DFT results

Calculations on a B vacancy (V(B)) in c-boron nitride with HSE06 yield a trap level Et − Ev (0/+) of 0.26 eV, a trap depth Ec − Et (0/+) of 5.54 eV, a trap level Et − Ev (-/0) of 2.24 eV, a trap depth Ec − Et (-/0) of 3.55 eV, a trap level Et − Ev (2-/-) of 2.86 eV and a trap depth Ec − Et (2-/-) of 2.93 eV.
Calculations on interstitial H in LiTaO3 (Pnma) with r²SCAN with HSE06 band edges yield a trap level Et − Ev (-/+) of 3.74 eV and a trap depth Ec − Et (-/+) of 0.50 eV.
Calculations on interstitial O (O(i)) in thallium tellurite (Tl2TeO3) (P21/c, No. 14) with DD-RSH-CAM yield a trap level Et − Ev (-/0) of 1.70 eV, a trap depth Ec − Et (-/0) of 1.84 eV, a trap level Et − Ev (2-/-) of 2.11 eV and a trap depth Ec − Et (2-/-) of 1.44 eV.
With HSE06, we obtain for Ce on Sr's site in SrWON2 (P1) (site 1a at 0.74 0.77 0.75) (remark: further charges may be stable) a trap level Et − Ev (+/2+) of 0.42 eV and a trap depth Ec − Et (+/2+) of 0.99 eV.
Calculations on the F-B pair (F(i)–B(Ge)) in germanium-I with HSE06 yield a trap level Et − Ev (2-/0) of 0.65 eV and a trap depth Ec − Et (2-/0) of 0.10 eV.
Calculations on interstitial S (S(i)) in mercury cadmium sulfide HgCdS2 (Pmn21, No. 31) with HSE06 yield a trap level Et − Ev (2+/3+) of 0.22 eV, a trap depth Ec − Et (2+/3+) of 1.02 eV, a trap level Et − Ev (+/2+) of 0.27 eV, a trap depth Ec − Et (+/2+) of 0.97 eV, a trap level Et − Ev (0/+) of 0.58 eV and a trap depth Ec − Et (0/+) of 0.66 eV.
With r²SCAN+rVV10 with HSE06 band edges, we obtain for N on Se's site in WMoTe2Se2 (P-6m2) a trap level Et − Ev (-/0) of 0.07 eV and a trap depth Ec − Et (-/0) of 0.98 eV.
Calculations on N on O's site in Zn2SnO4 (Cmmm) (site 4g at 0.25 0 0) with r²SCAN with HSE06 band edges (remark: further charges may be stable) yield a trap level Et − Ev (-/0) of 1.06 eV and a trap depth Ec − Et (-/0) of 1.43 eV.
Calculations on Al on Hf's site in HfGeO4 (I41/a) with HSE06 yield a trap level Et − Ev (2+/3+) of 1.20 eV and a trap depth Ec − Et (2+/3+) of 5.05 eV.
With DD-RSH-CAM, we obtain for Te on As's site in Sr3Si2As4 (C2/c) (site 8f at 0.24 0.43 0.25) a trap level Et − Ev (0/+) of 1.56 eV and a trap depth Ec − Et (0/+) of 0.03 eV.
Calculations on an O vacancy (V(O)) in bismuth oxyselenide (Bi2O2Se) (C2/c, No. 15) with r²SCAN+rVV10 with HSE06 band edges (remark: further charges may be stable) yield a trap level Et − Ev (0/2+) of 1.39 eV and a trap depth Ec − Et (0/2+) of 0.22 eV.
With HSE06, we obtain for H at an interstitial site (H(i)) in tin(IV) iodate (Sn(IO3)4) (P-1, No. 2) a trap level Et − Ev (-/+) of 2.85 eV and a trap depth Ec − Et (-/+) of 1.36 eV.
Calculations on an O vacancy (V(O)) in rhombohedral lanthanum oxyfluoride with DD-RSH-CAM (remark: further charges may be stable) yield a trap level Et − Ev (+/2+) of 4.67 eV, a trap depth Ec − Et (+/2+) of 2.87 eV, a trap level Et − Ev (0/+) of 5.68 eV and a trap depth Ec − Et (0/+) of 1.86 eV.
Calculations on S replacing N (S(N)) in strontium vanadium nitride Sr2VN3 (C2/c, No. 15) (Wyckoff site 8f, x = 0.22, y = 0.34, z = 0.37) with DD-RSH-CAM (remark: further charges may be stable) yield a trap level Et − Ev (0/+) of 1.75 eV.
With HSE06, we obtain for a vacancy of Si next to interstitial F in 4H-SiC (P63mc) (remark: v_Si–F_i can rearrange into a lower defect) a trap level Et − Ev (-/0) of 1.88 eV, a trap depth Ec − Et (-/0) of 1.26 eV, a trap level Et − Ev (2-/-) of 2.46 eV, a trap depth Ec − Et (2-/-) of 0.68 eV, a trap level Et − Ev (3-/2-) of 2.91 eV and a trap depth Ec − Et (3-/2-) of 0.23 eV.
Calculations on Bi on Si's site in diamond cubic Si (Fd-3m) with r²SCAN with HSE06 band edges (remark: further charges may be stable) yield a trap level Et − Ev (0/+) of 1.12 eV and a trap depth Ec − Et (0/+) of 0.03 eV. When Si (Fd-3m) is measured, the defect level below the conduction band is 0.071 eV (for Bi, donor, substitutional, 1s(A1) ground state) and the defect level below the conduction band is 0.069 eV (for Bi, donor, ground state).
Calculations on Ni on Nb's site in Cu6TaNbSe8 (F-43m) with HSE06 yield a trap level Et − Ev (0/+) of 0.08 eV, a trap depth Ec − Et (0/+) of 2.22 eV, a trap level Et − Ev (-/0) of 0.96 eV, a trap depth Ec − Et (-/0) of 1.34 eV, a trap level Et − Ev (2-/-) of 1.76 eV and a trap depth Ec − Et (2-/-) of 0.54 eV.
Calculations on antisite As on the Al sublattice (As(Al)) in cubic aluminum arsenide with DD-RSH-CAM yield a trap level Et − Ev (+/2+) of 0.80 eV, a trap depth Ec − Et (+/2+) of 1.44 eV, a trap level Et − Ev (0/+) of 1.28 eV and a trap depth Ec − Et (0/+) of 0.97 eV.
Calculations on Mo on Nb's site in LiNbCl6 (R-3) with r²SCAN+rVV10 with HSE06 band edges (remark: The perfect crystal gains by a distortion that a defect or a carrier set off in another calculation, so it is probably unstable at 0 K, and these numbers are for the undistorted form) yield a trap level Et − Ev (0/+) of 1.60 eV, a trap depth Ec − Et (0/+) of 1.53 eV, a trap level Et − Ev (-/0) of 2.32 eV and a trap depth Ec − Et (-/0) of 0.81 eV.
Calculations on N vacancy in Ba2NH (R-3m) with DD-RSH-CAM (remark: further charges may be stable) yield a trap level Et − Ev (2+/3+) of 0.62 eV, a trap depth Ec − Et (2+/3+) of 1.79 eV, a trap level Et − Ev (+/2+) of 1.61 eV and a trap depth Ec − Et (+/2+) of 0.80 eV.
Calculations on Li on Zn's site in BaZnF4 (Cmc21) with r²SCAN with HSE06 band edges (remark: further charges may be stable) yield a trap level Et − Ev (-/0) of 1.84 eV and a trap depth Ec − Et (-/0) of 5.29 eV.
Calculations on F replacing S (F(S)) in CuBS2 (I-42d, No. 122) with HSE06 yield a trap level Et − Ev (0/+) of 1.71 eV, a trap depth Ec − Et (0/+) of 1.05 eV, a trap level Et − Ev (-/0) of 2.18 eV and a trap depth Ec − Et (-/0) of 0.58 eV.
Calculations on interstitial O in Mg3TeO6 (R3) with HSE06 yield a trap level Et − Ev (+/2+) of 0.52 eV, a trap depth Ec − Et (+/2+) of 4.52 eV, a trap level Et − Ev (0/+) of 1.15 eV, a trap depth Ec − Et (0/+) of 3.88 eV, a trap level Et − Ev (-/0) of 4.34 eV and a trap depth Ec − Et (-/0) of 0.70 eV.
With r²SCAN+rVV10 with HSE06 band edges, we obtain for Sc replacing Mg (Sc(Mg)) in zinc-blende magnesium telluride a trap level Et − Ev (0/+) of 2.46 eV and a trap depth Ec − Et (0/+) of 0.87 eV.